First-principles data

Crystal, Symmetry, Functional, Remark, Result
SrRuFeO₆, "P-31m, #162", r2SCAN meta-GGA, not the ground state, conventional cell volume 234.7 Å³; number of atoms in the cell 18
MgSiH₃F₉, "R3, #146", r2SCAN meta-GGA, -, "conventional cell volume (hexagonal axes, Z = 3) 435.1 Å³; volume per atom 10.36 Å³"
CoPt₂Cu, "R3m, #160", DFT (PBEsol), -, conventional cell volume (hexagonal axes) 159.3 Å³; number of formula units Z 3; volume per atom 13.28 Å³
CaPdBN, "P4/nmm, #129", HSE06 hybrid DFT, -, conventional cell volume 108.5 Å³; number of formula units Z 2; volume per atom 13.57 Å³
Zr3GeO8, I-42m, PET-MAD-S 1.6 (machine-learned potential), -, conventional cell volume 263.9 Å³; number of formula units Z 2
SnPb4Ge5, I-4m2, SCAN, -, conventional cell volume 623.8 Å³; number of formula units Z 2; volume per atom 31.19 Å³
Hf2TaMoS4Se4, C2/m, rVV10, not the ground state, conventional cell volume (24 atoms) 544.5 Å³
NaAgCl2, R-3m, PET-OMat-S (machine-learned potential), -, conventional cell volume (hexagonal axes) 271.3 Å³; number of formula units Z 3
LiAgSn₂F₁₀·2H₂O, "P1, #1", r2SCAN meta-GGA, -, conventional cell volume (20 atoms) 242.4 Å³; volume per atom 12.12 Å³
CaCuOS, "Pmmm, #47", MACE-MPA-0 (machine-learned potential), -, conventional cell volume (Z = 1) 66.87 Å³
TiNbWRu, "Pmmm, #47", r2SCAN+SOC, -, conventional cell volume 62.88 Å³; number of formula units Z 1; volume per atom 15.72 Å³
Ge₂Se, "P2₁/m, #11", rVV10, -, conventional cell volume 155.4 Å³; number of atoms in the cell 6; volume per atom 25.89 Å³
potassium blue bronze (K₃Mo₁₀O₃₀), -, HSE06 hybrid DFT, -, conventional cell volume (86 atoms) 1250 Å³
NaCaNi₄In₄, "P-1, #2", HSE06 hybrid DFT, -, conventional cell volume 200.1 Å³; number of formula units Z 1
CoGa2, I4/mmm, r2SCAN meta-GGA, -, conventional cell volume 175.8 Å³; number of atoms in the cell 12
W₂NiPt, "Pmmm, #47", DFT (PBEsol), -, conventional cell volume (Z = 1) 56.43 Å³; volume per atom 14.11 Å³